Calculated properties

formula, space group, functional, remark, net magnetic moment [μB per formula unit]
LuFeC2, No. 38, r2SCAN, the magnetic order is undecided, 1.70
RaAuO2, No. 123, r2SCAN+rVV10, -, 0.00
Ca2UO5, No. 14, PBEsol, -, 0.00
Nb3N5, Cmcm, r2SCAN, -, 0.00
CsLi2F3, No. 36, r2SCAN, -, 0.00
GaMnRh2, No. 123, WC, other calculations of this phase find no net moment, 4.08
TiMoO2(PO4)2, No. 85, r2SCAN, -, 0.00
Mn2Fe2Co3, Cm, PBEsol, another spin order may be lower, 11.54
MnCoB3, Cmcm, r2SCAN, -, 0.00
CdNiF4, No. 65, LDA+U, other calculations of this phase find no net moment, 2.00
Ba3MnNb2O9, No. 164, r2SCAN+U, -, 0.00
Fe3CoPtNi7, No. 25, MS-B86bl, another spin order may be lower, 16.35
Sr2CrReO6, Fm-3m, LAK, doubtful, 1.0
B2 CoSi, -, PBE, -, 0.54
CdThN2, No. 166, r2SCAN, -, 0.00
MgCd3O4, No. 166, r2SCAN, -, 0.00
FeV2O4, No. 227, PBE0, -, 8.00
TaMnPt6, No. 123, r2SCAN, -, 4.97
TlY2Cl7, No. 148, HSE06, -, 0.00
YSbS3, Pnma, rev-vdW-DF2, -, 0.00
TiAg, No. 221, HSE06, another spin order may be lower, 1.36
K2Ac3Te4, No. 164, r2SCAN, -, 0.00
calcio-olivine (Ca2SiO4), -, r2SCAN, -, 0.00
BiScS2, C2/c, r2SCAN+rVV10, -, 0.00
Mo3FeN4, No. 10, PBEsol, another spin order may be lower, 2.68
SnWSe5, No. 143, r2SCAN+rVV10, -, 0.00
Co3GaAl3, R-3m, PBEsol, other calculations of this phase find no net moment, 0.73
Sc2Hf3Si3, No. 193, r2SCAN, -, 0.00
Na3USn2S6, No. 12, r2SCAN, -, 0.00
HfTi2Cu3, No. 164, r2SCAN+D3(BJ), another spin order may be lower, 2.84
HgGa2Se2, No. 166, r2SCAN+D4, -, 0.00
CaGa2SiN4, Pmn21, PBE, -, 0.00